Computed values

crystal  space group  theory  result
HgZn4STe4  R3m  HSEsol  unit cell volume (hexagonal axes) 818.6 Å³; number of formula units Z 3; volume per atom 27.29 Å³
IrCu3  Pmmm  OFR2  unit cell volume 48.90 Å³; number of formula units Z 1
PtSb32O47  P1  r2SCANh  unit cell volume 1386 Å³; number of atoms in the cell 80
Sr2CaBr6  C2/m  HSE06+D3  unit cell volume (Z = 2) 623.4 Å³
SrPdNiSb2  P4/nmm  DFT-PBEsol  unit cell volume 216.6 Å³; number of formula units Z 2; volume per atom 21.66 Å³
CsPaS3  P63/mmc  r2SCAN+rVV10  unit cell volume 327.7 Å³; number of formula units Z 2
V2Mo  P-3m1  TM  unit cell volume (Z = 1) 42.13 Å³
ZrPd2Mg  P63/mmc  GAM  unit cell volume 150.2 Å³; number of formula units Z 2
Th2As2N  Cmcm  DFT (r2SCAN)  unit cell volume (20 atoms) 460.6 Å³
Rh2MnSe6  C2/m  PET-OMat-S (machine-learned potential)  unit cell volume 340.8 Å³; number of formula units Z 2
mercury(II) cyanamide  P21/c  r2SCAN+rVV10  unit cell volume (16 atoms) 241.0 Å³
Hf2PdZn3  Fmmm  DFT (r2SCAN)  unit cell volume (Z = 8) 794.9 Å³
Li2HgSnS2Te2  C2  PET-MAD-S 1.6 (machine-learned potential)  unit cell volume (16 atoms) 442.8 Å³
NaGeSb  P63mc  PET-OMat-S (machine-learned potential)  unit cell volume 171.4 Å³; number of atoms in the cell 6
MoCrSb4  P2/m  DFT-PBEsol  unit cell volume (Z = 1) 134.9 Å³
HfAl5  Cmmm  DFT (r2SCAN)  unit cell volume 200.0 Å³; number of formula units Z 2